1. MgPd (space group P4/mmm): r2SCAN meta-GGA cell volume 31.34 Å³, number of atoms in the cell 2
2. Sc4GeSe3 (space group P2/c, monoclinic): r2SCAN meta-GGA volume of the conventional unit cell 331.5 Å³, number of atoms in the cell 16
3. LaRuGeN (space group P4/nmm, tetragonal): HSE06 hybrid DFT unit cell volume 138.7 Å³, number of atoms in the cell 8
4. Al10AsP7Sb2 (space group Pm): PET-OMat-S (machine-learned potential) unit cell volume (20 atoms) 361.3 Å³
5. PbAl2HfO6 (space group Amm2, orthorhombic): vdW-DF-cx cell volume V (Z = 2) 223.8 Å³
6. NaMg4LaP4 (space group P2/m, monoclinic): BLYP+D3 cell volume 221.5 Å³, number of formula units Z 1, volume per atom 22.15 Å³
7. Y4Fe4B3C (space group I4mm): r2SCAN+rVV10 cell volume V (Z = 2) 370.8 Å³
8. TiVO4 (space group C2/m, monoclinic): r2SCAN meta-GGA cell volume V 281.2 Å³, number of atoms in the cell 24, volume per atom 11.72 Å³
9. Cs13Fe4O17 (space group P1): r2SCAN+U conventional cell volume 801.7 Å³, number of atoms in the cell 34, volume per atom 23.58 Å³
10. V2CrB6 (space group P6/mmm, hexagonal): r2SCAN meta-GGA conventional cell volume (Z = 1) 69.84 Å³
11. AgGaSnSiP4 (space group Pc, monoclinic): r2SCAN meta-GGA conventional cell volume 683.5 Å³, number of atoms in the cell 32
12. Sb2S3 (space group R-3m, rhombohedral): SevenNet-l3i5+D3(BJ) (machine-learned potential) unit cell volume (hexagonal axes) 345.6 Å³, number of atoms in the cell 15
13. CdTe (space group P6_3/mmc, hexagonal): MACE-MPA-0 (machine-learned potential) unit cell volume (4 atoms) 116.2 Å³
14. Ca2SiO4 (space group C2/c, monoclinic): GGA-PBEsol cell volume (Z = 4) 375.2 Å³
15. VW2NbC4 (space group Cmmm, orthorhombic): HSE06 hybrid DFT conventional cell volume 160.7 Å³, number of formula units Z 2, volume per atom 10.05 Å³
16. MoSi7C8 (space group P3m1, trigonal): PET-OMat-S (machine-learned potential) conventional cell volume (16 atoms) 172.2 Å³
17. HfSiO4 (space group P2, monoclinic): PET-OMat-S (machine-learned potential) unit-cell volume (18 atoms) 307.2 Å³
18. Cu2GaAlO4 (space group C2/m): DFT-LDA unit cell volume 163.0 Å³, number of formula units Z 2
19. La2GaSe (space group R-3m, rhombohedral): r2SCAN+SOC volume of the unit cell (hexagonal axes) 360.6 Å³, number of atoms in the cell 12, volume per atom 30.05 Å³
20. Cd2HgO3 (space group C2/m, monoclinic): GGA-PBEsol unit cell volume (Z = 4) 322.9 Å³
21. hexagonal MoP: PET-OMAD-S (machine-learned potential) unit-cell volume (2 atoms) 28.14 Å³
22. TlPbGaCl6 (space group P3, trigonal): GGA-PBEsol unit cell volume 235.2 Å³, number of formula units Z 1
23. γ-CsPbI3 (space group Pnma, orthorhombic): GGA-PBE conventional cell volume 1006 Å³, number of atoms in the cell 20, volume per atom 50.32 Å³
24. Li2MoTcO6 (space group R3): r2SCAN meta-GGA cell volume (hexagonal axes) 300.9 Å³, number of atoms in the cell 30, volume per atom 10.03 Å³